First-principles data

orthorhombic AgTlS (Pnma) by MACE-MPA-0 (machine-learned potential) => volume of the unit cell 308.9 Å³, number of atoms in the cell 12
trigonal Nb2CN (P3m1) by DFT (PBEsol) => volume of the unit cell 53.44 Å³, number of atoms in the cell 4
tetragonal Mg3NbAu4 (P4/mmm) by DFT (PBEsol) => volume of the unit cell (8 atoms) 137.1 Å³, volume per atom 17.14 Å³
HfNbIr2 (P4/mmm) by r2SCAN meta-GGA => volume of the unit cell (Z = 1) 66.16 Å³, volume per atom 16.54 Å³
ferroelectric NaNO2 by r2SCAN meta-GGA => volume of the unit cell 102.3 Å³, number of formula units Z 2, volume per atom 12.79 Å³
hexagonal RbZnP (P63/mmc) by DFT (PBEsol) => volume of the unit cell (Z = 2) 152.2 Å³
orthorhombic CrIrO4 (Cmmm) by r²SCAN+U => volume of the unit cell 122.5 Å³, number of atoms in the cell 12, volume per atom 10.21 Å³
Ag2ZnSiS4 (Pc) by r2SCAN meta-GGA => volume of the unit cell 332.8 Å³, number of atoms in the cell 16
cubic CsTi2O3F3 (F-43m) by HSE06 hybrid DFT => volume of the unit cell 1092 Å³, number of formula units Z 8
trigonal Ga3N2As (P3m1) by DFT (PBE) => volume of the unit cell (Z = 1) 93.38 Å³
trigonal SnSb2Te3 (P3m1) by r²SCAN+rVV10 => volume of the unit cell 578.0 Å³, number of formula units Z 3
ZrPd2In (Fm-3m) by r2SCAN meta-GGA => volume of the unit cell 285.0 Å³, number of formula units Z 4